Calculated properties

BaIrAs₂(0 0 1) slab (Cmcm), film thickness 9.0 Å; DFT (LDA); density of states N(E) averaged over approximately EF ± 0.2 eV: 0.599 states/eV per atom
A15 V₃Au, under biaxial strain of +1.6% in the (110) plane; DFT (LDA); density of states N(E) averaged over approximately EF ± 0.2 eV: 1.745 states/eV per atom; strain energy Es: 6.020 meV per atom; average in-plane stress (tensile positive): 4.602 GPa
SrAlPdGe₂ (I-4m2); r2SCAN+SOC; density of states N(E) averaged over approximately EF ± 0.2 eV: 0.228 states/eV per atom
Cr3Si (Fm-3m); optB88-vdW (remark: doubtful); density of states N(E) averaged over approximately EF ± 0.2 eV: 0.844 states/eV per atom; mean carrier speed at the Fermi energy: 2.597 10⁵ m/s; spin polarization around the Fermi energy: -7.82 %; highest spin moment of any atom: 0.975 Bohr magnetons